- GaGeO₃ (space group P-31m, No. 162), 600 K: DFT-r2SCAN median free path (heat carriers) 75 nm, median speed (heat carriers) 3.9 km/s, median lifetime (heat carriers) 16 ps
- K2Sn3O7 (space group Pnma): DFT-HSE06 calculated band gap 3.58 eV
- Fe₄RhIr (space group C2/m, No. 12): r²SCAN+SOC magnetic anisotropy constant 2.76 MJ/m³, magnetic anisotropy energy 0.33 meV per magnetic atom, magnetic anisotropy field 3.3 T, magnetic hardness parameter 0.88, bound on the energy product 889 kJ/m³, spin magnetisation 2.11 T
- Cd3ZnTe4 (space group P-43m), (110) surface, ending in Te over 2 Cd, from the bulk band edges: DFT-HSE06 surface ionization energy 5.71 eV
- Hf₄FeNiP₂ (space group Pm, No. 6): DFT-r2SCAN sizes of spin moments (with spin-orbit coupling, Fe) 1.83 μB
- SrV₂PdS₈ (space group P-3, No. 147): DFT-PBEsol lowest optical phonon at the zone centre (negative if imaginary) 49.02 cm⁻¹
- FeCoPt (space group I4mm, No. 107): PBEsol+DMFT largest lasting moment of a d shell in the paramagnet 2.213 μB, largest instantaneous moment of a d shell 2.595 μB
- Ni₂AlGa (space group P4/mmm, No. 123): HSE12 (remark: without LO-TO splitting) highest zone-center phonon 312 cm⁻¹
- Gd₅Mo₂O₁₂ (space group P1, No. 1): r²SCAN+U and HSE06 (remark: signs depend on the cell's orientation) piezoelectric strain coefficient (d21) -0.4 pC/N, piezoelectric strain coefficient (d22) 0.0 pC/N, piezoelectric strain coefficient (d23) 0.1 pC/N, piezoelectric strain coefficient (d24) -0.5 pC/N, piezoelectric strain coefficient (d25) 0.4 pC/N, piezoelectric strain coefficient (d26) -0.6 pC/N
- Ti₆CuGa (space group P4/mmm, No. 123): DFT-r2SCAN states at the Fermi level per eV per atom of its element (Ti 3d) 1.02, states at the Fermi level per eV per atom of its element (Cu 3d) 0.17, states at the Fermi level per eV per atom of its element (Ga 4s) 0.007, states at the Fermi level per eV per atom of its element (Ga 4p) 0.091
- RbScO₂ (space group P4/nmm, No. 129): HSE06+BSE binding energy of the lowest direct exciton 1.103 eV, energy of the lowest bright exciton 4.032 eV, refractive index at 589 nm with excitons 1.885
- LiUO2(AsO4)·4H2O (space group P4/n): DFT-HSE06 electronic permittivity 2.50, refractive index 1.58, birefringence 0.053, reflectance below the gap 0.051, electronic polarisability 17.6 Å³ per formula unit
- Ca₃PtSb₂ (space group Pnma, No. 62): r²SCAN+rVV10 mean Bader basin volume (Ca) 15.2 Å³, mean Bader basin volume (Pt) 30.4 Å³, mean Bader basin volume (Sb) 43.9 Å³
- Cs₄(CN)Br₃ (space group R3m, No. 160): DFT-r2SCAN bulk modulus 12 GPa
- TiV₇ (space group R-3m, No. 166): DFT-r2SCAN plasma frequency 4.95 eV, rms Fermi velocity 3.14 ×10⁵ m/s, resistivity times mean free path 6.72 ×10⁻¹⁶ Ω m², lowest plasma frequency 4.92 eV, highest plasma frequency 4.96 eV, resistivity times mean free path along best axis 6.68 ×10⁻¹⁶ Ω m²
- (101) BaAu₂S₂ surface (space group I4₁/amd, No. 141), top layer a half-occupied layer of Au, then BaS, from the bulk band edges: DFT-HSE06 surface electron affinity 2.48 eV